- GaCrVO$_6$ (No. 102): r2SCAN+SOC Cr orbital magnetic moment (spin quantization axis along c) -0.027 μ_B, V orbital magnetic moment (spin quantization axis along c) -0.003 μ_B, Cr orbital moment for magnetization along the a axis -0.030 μ_B, V orbital moment for magnetization along the a axis -0.001 μ_B
- NaLiCoO$_3$ (No. 15): r2SCAN+SOC orbital moment μ$_L$ of Co for b-axis magnetisation 0.044 μ_B
- Sr$_3$FeN$_3$ (No. 63): r2SCAN+SOC iron orbital moment m$_{orb}$ for the [0 −0.02 1] spin direction -0.022 μ_B
- Mn$_2$Fe$_2$NiIrGa$_2$ (No. 115): r2SCAN+SOC orbital moment μ$_L$ of Ni for b-axis magnetisation 0.021 μ_B, orbital moment μ$_L$ of Ir for b-axis magnetisation 0.018 μ_B, Ni orbital moment for magnetization along the a axis 0.024 μ_B
- YCoNi$_2$ (No. 166): r2SCAN+SOC Ni orbital magnetic moment (spin quantization axis along c) 0.027 μ_B, Ni orbital moment for magnetization along the a axis 0.027 μ_B
- Sc2VCo2 (C2/c): r2SCAN+SOC orbital moment μ$_L$ of V for b-axis magnetisation -0.010 μ_B
- CoRuRh$_2$ (No. 47): r2SCAN+SOC Co orbital moment for magnetization along the a axis 0.082 μ_B, orbital moment μ$_L$ of Co for b-axis magnetisation 0.096 μ_B
- Co2RhIrSe8 (P2/m): r2SCAN+SOC orbital moment μ$_L$ of Co for b-axis magnetisation 0.080 μ_B
- FeNi$_2$Cu (No. 139): r2SCAN+SOC Ni orbital magnetic moment (spin quantization axis along c) 0.036 μ_B, Cu orbital magnetic moment (spin quantization axis along c) 0.003 μ_B, Ni orbital moment for magnetization along the a axis 0.034 μ_B, Cu orbital moment for magnetization along the a axis 0.004 μ_B
- CrRhZnGa (No. 216): r2SCAN+SOC Cr orbital moment for magnetization along the a axis -0.008 μ_B
- MnCo$_2$Al$_4$ (No. 166): r2SCAN+SOC Co orbital magnetic moment (spin quantization axis along c) 0.012 μ_B, Co orbital moment for magnetization along the a axis 0.014 μ_B
- CrSbSe$_3$ (chromium antimony triselenide) (No. 11): r2SCAN+SOC Sb orbital moment for magnetization along [2 0 −1] -0.001 μ_B, Sb orbital moment for magnetization along [101] -0.003 μ_B
- W2MnRh9 (P4/mmm): r2SCAN+SOC W orbital magnetic moment (spin quantization axis along c) -0.008 μ_B, W orbital moment for magnetization along the a axis -0.003 μ_B
- CoPd$_9$Au$_2$ (No. 123): r2SCAN+SOC Co orbital moment for magnetization along the a axis 0.095 μ_B
- VMnB4 (P6/mmm): r2SCAN+SOC V orbital magnetic moment (spin quantization axis along c) -0.006 μ_B, V orbital moment for magnetization along the a axis -0.002 μ_B
- MgCo$_2$Ge (No. 225): r2SCAN+SOC Co orbital moment for magnetization along the a axis 0.042 μ_B
- Ni$_{15}$CuAl$_4$ (No. 123): r2SCAN+SOC Cu orbital magnetic moment (spin quantization axis along c) 0.008 μ_B, Cu orbital moment for magnetization along the a axis 0.005 μ_B
- VNiPt$_6$ (No. 123): r2SCAN+SOC V orbital magnetic moment (spin quantization axis along c) 0.077 μ_B, V orbital moment for magnetization along the a axis 0.076 μ_B
- antiperovskite Mn$_3$IrN: r2SCAN+SOC N orbital magnetic moment (spin quantization axis along c) -0.003 μ_B, Ir orbital moment for magnetization along the a axis 0.025 μ_B, N orbital moment for magnetization along the a axis -0.001 μ_B
- Sc$_2$FeRh$_5$B$_2$ (No. 127): r2SCAN+SOC Sc orbital magnetic moment (spin quantization axis along c) -0.003 μ_B
- La$_2$MnGa$_6$ (No. 225): r2SCAN+SOC Mn orbital moment for magnetization along the a axis 0.011 μ_B
- CoIrPd (No. 59): r2SCAN+SOC Ir orbital moment for magnetization along the a axis 0.048 μ_B, orbital moment μ$_L$ of Co for b-axis magnetisation 0.094 μ_B, orbital moment μ$_L$ of Ir for b-axis magnetisation 0.020 μ_B
- CrNi$_9$Cu$_2$ (No. 123): r2SCAN+SOC Cu orbital magnetic moment (spin quantization axis along c) 0.005 μ_B, Cu orbital moment for magnetization along the a axis 0.003 μ_B
- FeRuS2 (P-4m2): r2SCAN+SOC Fe orbital magnetic moment (spin quantization axis along c) 0.005 μ_B, Fe orbital moment for magnetization along the a axis 0.043 μ_B